DFT results

DFT (r2SCAN) gives YPdH$_{3}$ [No. 187] a cell volume V (5 atoms) of 58.60 Å³.